Q: What does r2SCAN+rVV10 give for F4SW in I4mm, #107?
A: The crystal density is 4.57 g cm⁻³, the formation energy with respect to competing phases is 99 meV per atom and the cohesive energy E_c is 4.82 eV/atom.

Task: estimate the r2SCAN+rVV10 result for Ag3TeSe3Cl in R3m.
Answer: crystal density 5.48 g cm⁻³, formation energy with respect to competing phases 32 meV per atom and cohesive energy E_c 2.88 eV/atom